Simulation summary

| Formula | Symmetry | System | Method | Remark | Result |
|---|---|---|---|---|---|
| β-aluminum titanate | Cmcm | holes | r2SCAN + SOC | - | peak τ-scaled power factor σS²/τ at 300 K under the constraint abs(S) ≥ 100 μV K⁻¹ 5.0 ×10¹⁰ W/(m K² s) |
| B1 yttrium bismuthide | - | mobile electrons | r2SCAN + SOC | The undoped crystal's own electrons and holes change the coefficient by 10 μV/K or more up to 10²¹ per cm³ at 300 K, up to 10²¹ at 600 K and up to 10²¹ at 900 K, and the second set's often at heavier doping and lower temperature too. Those values hang on the overlap, and on giving electrons and holes the same relaxation time. r2SCAN can close a real gap. HSE06 gives these bands no gap | maximum PF/τ at 300 K 1.2 ×10¹⁰ W/(m K² s); maximum PF/τ at 600 K 4.7 ×10¹⁰ W/(m K² s); maximum PF/τ at 900 K 10 ×10¹⁰ W/(m K² s) |
| cubic cesium bismuthide | Fm-3m | mobile electrons | HSE06 + SOC | - | peak τ-scaled power factor σS²/τ at 900 K under the constraint abs(S) ≥ 100 μV K⁻¹ 8.6 ×10¹⁰ W/(m K² s) |
| trigonal calcium magnesium nitride | P-3m1 | holes | HSE06 + SOC | - | peak τ-scaled power factor σS²/τ at 300 K under the constraint abs(S) ≥ 100 μV K⁻¹ 19 ×10¹⁰ W/(m K² s) |
| TlBiS2 | R-3m | holes | r2SCAN + SOC | The undoped crystal's own electrons and holes change the coefficient by 10 μV/K or more up to 10¹⁸ per cm³ at 300 K, up to 10¹⁹ at 600 K and up to 10¹⁹ at 900 K, and the second set's often at heavier doping and lower temperature too. Those values, of which some even have their sign reversed, hang on the gap, and on giving electrons and holes the same relaxation time. r2SCAN usually makes a gap too narrow. HSE06 gives these bands a gap of 0.27 eV | peak τ-scaled power factor σS²/τ at 300 K under the constraint abs(S) ≥ 100 μV K⁻¹ 1.3 ×10¹⁰ W/(m K² s); peak τ-scaled power factor σS²/τ at 600 K under the constraint abs(S) ≥ 100 μV K⁻¹ 42 ×10¹⁰ W/(m K² s) |
| monoclinic copper niobium oxide (CuNb₁₃O₃₃) | C2/m | mobile electrons | HSE06 + SOC | - | maximum PF/τ at 300 K 5.2 ×10¹⁰ W/(m K² s); maximum PF/τ at 600 K 7.5 ×10¹⁰ W/(m K² s); maximum PF/τ at 900 K 9.7 ×10¹⁰ W/(m K² s) |
| monoclinic BiGeTe₃ | C2/m | holes | HSE06 + SOC | - | maximum PF/τ at 300 K 22 ×10¹⁰ W/(m K² s); maximum PF/τ at 600 K 31 ×10¹⁰ W/(m K² s); maximum PF/τ at 900 K 34 ×10¹⁰ W/(m K² s) |
| monoclinic SrSiN₂ | P2₁/c | mobile electrons | HSE06 + SOC | - | maximum PF/τ at 300 K 5.8 ×10¹⁰ W/(m K² s); maximum PF/τ at 600 K 16 ×10¹⁰ W/(m K² s); maximum PF/τ at 900 K 28 ×10¹⁰ W/(m K² s) |
| orthorhombic indium(III) selenide | Imm2 | holes | r2SCAN + SOC | The undoped crystal's own electrons and holes change the coefficient by 10 μV/K or more up to 10¹⁸ per cm³ at 600 K and up to 10¹⁹ at 900 K, and the second set's often at heavier doping and lower temperature too. Those values, of which some even have their sign reversed, hang on the gap, and on giving electrons and holes the same relaxation time. r2SCAN usually makes a gap too narrow. HSE06 gives these bands a gap of 1.14 eV | maximum PF/τ at 300 K 11 ×10¹⁰ W/(m K² s); maximum PF/τ at 600 K 21 ×10¹⁰ W/(m K² s); maximum PF/τ at 900 K 28 ×10¹⁰ W/(m K² s) |
| tetragonal CaLaON | P4/mmm | holes | HSE06 + SOC | - | peak τ-scaled power factor σS²/τ at 300 K under the constraint abs(S) ≥ 100 μV K⁻¹ 5.0 ×10¹⁰ W/(m K² s); peak τ-scaled power factor σS²/τ at 600 K under the constraint abs(S) ≥ 100 μV K⁻¹ 23 ×10¹⁰ W/(m K² s) |
| rhombohedral mercury cadmium oxide (HgCdO₂) | R-3m | mobile electrons | r2SCAN + SOC | The undoped crystal's own electrons and holes change the coefficient by 10 μV/K or more up to 10¹⁸ per cm³ at 900 K, and the second set's often at heavier doping and lower temperature too. Those values hang on the gap, and on giving electrons and holes the same relaxation time. r2SCAN usually makes a gap too narrow. HSE06 gives these bands a gap of 1.96 eV | maximum PF/τ at 300 K 2.6 ×10¹⁰ W/(m K² s); maximum PF/τ at 600 K 7.2 ×10¹⁰ W/(m K² s); maximum PF/τ at 900 K 13 ×10¹⁰ W/(m K² s) |
| NbO(AsO4) | P4/n | electrons | HSE06 + SOC | - | maximum PF/τ at 300 K 6.7 ×10¹⁰ W/(m K² s); maximum PF/τ at 600 K 17 ×10¹⁰ W/(m K² s); maximum PF/τ at 900 K 22 ×10¹⁰ W/(m K² s) |
| rhombohedral Bi₃O₃S | R-3 | mobile electrons | HSE06 + SOC | - | maximum PF/τ at 300 K 2.1 ×10¹⁰ W/(m K² s); maximum PF/τ at 600 K 1.8 ×10¹⁰ W/(m K² s); maximum PF/τ at 900 K 0.32 ×10¹⁰ W/(m K² s) |
| orthorhombic magnesium silicon phosphide | Pna2₁ | holes | r2SCAN + SOC | - | maximum PF/τ at 300 K 13 ×10¹⁰ W/(m K² s); maximum PF/τ at 600 K 30 ×10¹⁰ W/(m K² s); maximum PF/τ at 900 K 41 ×10¹⁰ W/(m K² s) |
| Ta3Ga2 | P4/mbm | holes | HSE06 + SOC | - | maximum PF/τ at 300 K 1.8 ×10¹⁰ W/(m K² s); maximum PF/τ at 600 K 6.9 ×10¹⁰ W/(m K² s); maximum PF/τ at 900 K 13 ×10¹⁰ W/(m K² s) |
| monoclinic niobium dioxide | P2₁/c | mobile electrons | r2SCAN + SOC | The undoped crystal's own electrons and holes change the coefficient by 10 μV/K or more up to 10¹⁸ per cm³ at 300 K, up to 10²⁰ at 600 K and up to 10²⁰ at 900 K, and the second set's often at heavier doping and lower temperature too. Those values hang on the gap, and on giving electrons and holes the same relaxation time. r2SCAN usually makes a gap too narrow. HSE06 gives these bands a gap of 0.99 eV | maximum PF/τ at 300 K 19 ×10¹⁰ W/(m K² s); maximum PF/τ at 600 K 29 ×10¹⁰ W/(m K² s); maximum PF/τ at 900 K 31 ×10¹⁰ W/(m K² s) |